At the r2SCAN+rVV10 with HSE06 band edges level, monoclinic As2Te3 (001) with a tetragonal SnO2 (100) overlayer shows a valence band offset Ev(SnO2) − Ev(As2Te3) of -3.26 eV and a conduction band offset Ec(SnO2) − Ec(As2Te3) of -1.07 eV.
At the hybrid DFT (HSE06) level, cubic ZnTe (110) with a tetragonal CuGaTe2 (110) overlayer shows a valence band offset Ev(CuGaTe2) − Ev(ZnTe) of 0.45 eV.
At the r2SCAN+rVV10 with HSE06 band edges level, P42/nmc HfO2(001) on Pm-3m Mg3NF3(100) shows a valence band offset Ev(HfO2) − Ev(Mg3NF3) of -2.55 eV and a conduction band offset Ec(HfO2) − Ec(Mg3NF3) of -1.72 eV.
According to r2SCAN+rVV10 with HSE06 band edges, hexagonal InGaO3 (0001) with a monoclinic Ta2O5 (100) overlayer has a valence band offset Ev(Ta2O5) − Ev(InGaO3) of 0.47 eV and a conduction band offset Ec(Ta2O5) − Ec(InGaO3) of 1.86 eV.
According to hybrid DFT (HSE06), tetragonal MgSiAs2 (101) with a tetragonal AgGaS2 (101) overlayer, lattice match 2 (remark: this method missed its lab check) has a valence band offset Ev(AgGaS2) − Ev(MgSiAs2) of -0.30 eV and a conduction band offset Ec(AgGaS2) − Ec(MgSiAs2) of 0.23 eV.
According to r2SCAN+rVV10 with HSE06 band edges, orthorhombic TlF (100) with a cubic GaN (110) overlayer has a valence band offset Ev(GaN) − Ev(TlF) of 0.323 eV and a conduction band offset Ec(GaN) − Ec(TlF) of -0.168 eV.
At the r2SCAN+rVV10 with HSE06 band edges level, P63mc CdSe(0001)A on Fm-3m PbSe(111) shows a valence band offset Ev(CdSe) − Ev(PbSe) of -1.13 eV and a conduction band offset Ec(CdSe) − Ec(PbSe) of 0.0208 eV.
According to r2SCAN+rVV10 with HSE06 band edges, Fm-3m CaF2(111) on R3m ZrCl2(0001) has a valence band offset Ev(CaF2) − Ev(ZrCl2) of -4.95 eV and a conduction band offset Ec(CaF2) − Ec(ZrCl2) of 3.18 eV.
At the r2SCAN+rVV10 with HSE06 band edges level, I4/mmm CaO2(001) on Fm-3m CaS(100) shows a valence band offset Ev(CaO2) − Ev(CaS) of -1.23 eV and a conduction band offset Ec(CaO2) − Ec(CaS) of 0.485 eV.
At the r2SCAN+rVV10 with HSE06 band edges level, cubic ZnSe (100) with a layered perovskite Ca3Ti2O7 (100) overlayer shows a valence band offset Ev(Ca3Ti2O7) − Ev(ZnSe) of -1.85 eV and a conduction band offset Ec(Ca3Ti2O7) − Ec(ZnSe) of -0.156 eV.
At the r2SCAN+rVV10 with HSE06 band edges level, cubic AlAs (110) with a chalcopyrite MgGeP2 (101) overlayer shows a valence band offset Ev(MgGeP2) − Ev(AlAs) of 0.03 eV and a conduction band offset Ec(MgGeP2) − Ec(AlAs) of 0.13 eV.
According to r2SCAN+rVV10 with HSE06 band edges, C2/c Nb2O5(100) on Fddd Ag2SO4(001) has a valence band offset Ev(Nb2O5) − Ev(Ag2SO4) of -1.15 eV and a conduction band offset Ec(Nb2O5) − Ec(Ag2SO4) of -0.21 eV.
At the r2SCAN+rVV10 with HSE06 band edges level, P-3m1 La2O2S(01-11) on C2/c BiVO4(11-1) shows a valence band offset Ev(La2O2S) − Ev(BiVO4) of 0.80 eV and a conduction band offset Ec(La2O2S) − Ec(BiVO4) of 1.74 eV.
According to r2SCAN+rVV10 with HSE06 band edges, monoclinic AlNbO4 (001) with a hexagonal WSe2 (0001) overlayer has a valence band offset Ev(WSe2) − Ev(AlNbO4) of 3.19 eV and a conduction band offset Ec(WSe2) − Ec(AlNbO4) of -0.510 eV.
According to r2SCAN+rVV10 with HSE06 band edges, orthorhombic PtF4 (110) with a rhombohedral NaYS2 (0001) overlayer has a valence band offset Ev(NaYS2) − Ev(PtF4) of 0.75 eV and a conduction band offset Ec(NaYS2) − Ec(PtF4) of 0.63 eV.
At the r2SCAN+rVV10 with HSE06 band edges level, orthorhombic SrHfO3 (101) with a rhombohedral Ba2NF (10-14) overlayer shows a valence band offset Ev(Ba2NF) − Ev(SrHfO3) of 2.28 eV and a conduction band offset Ec(Ba2NF) − Ec(SrHfO3) of -1.62 eV.
At the r2SCAN+rVV10 with HSE06 band edges level, Pca21 PtGeSe(010) on P-4m2 CdZnTe2(001) [zincblende (100)] shows a valence band offset Ev(PtGeSe) − Ev(CdZnTe2) of 0.0154 eV and a conduction band offset Ec(PtGeSe) − Ec(CdZnTe2) of -0.616 eV.
At the r2SCAN+rVV10 with HSE06 band edges level, tetragonal Cu2CdSiTe4 (001) with a tetragonal ZnGa2Te4 (100) overlayer shows a valence band offset Ev(ZnGa2Te4) − Ev(Cu2CdSiTe4) of -1.23 eV and a conduction band offset Ec(ZnGa2Te4) − Ec(Cu2CdSiTe4) of -0.835 eV.
At the r2SCAN+rVV10 with HSE06 band edges level, hexagonal K3Bi (0001) with an orthorhombic Zn2SnO4 (101) [spinel (111)] overlayer shows a valence band offset Ev(Zn2SnO4) − Ev(K3Bi) of -2.70 eV.
At the r2SCAN+rVV10 with HSE06 band edges level, anosovite-type Ta3N5 (001) with a trigonal AgScSe2 (0001) overlayer shows a valence band offset Ev(AgScSe2) − Ev(Ta3N5) of 0.729 eV and a conduction band offset Ec(AgScSe2) − Ec(Ta3N5) of -0.156 eV.
At the r2SCAN+rVV10 with HSE06 band edges level, A-Nd2O3 (0001) with a rhombohedral RbLaO2 (0001) overlayer (remark: 4f levels left out) shows a valence band offset Ev(RbLaO2) − Ev(Nd2O3) of 3.77 eV and a conduction band offset Ec(RbLaO2) − Ec(Nd2O3) of 3.25 eV.
According to r2SCAN+rVV10 with HSE06 band edges, P63mc InN(11-20) on Ibam SiSe2(010) has a valence band offset Ev(InN) − Ev(SiSe2) of 0.99 eV and a conduction band offset Ec(InN) − Ec(SiSe2) of -0.99 eV.
At the r2SCAN+rVV10 with HSE06 band edges level, Pnma BaCu2S2(001) on P-4m2 AlInAs2(100) [zincblende (110)] shows a valence band offset Ev(BaCu2S2) − Ev(AlInAs2) of 0.288 eV and a conduction band offset Ec(BaCu2S2) − Ec(AlInAs2) of 0.922 eV.
At the hybrid DFT (HSE06) level, B3 BeTe (110) with a cubic Ge (110) overlayer shows a valence band offset Ev(Ge) − Ev(BeTe) of 0.94 eV.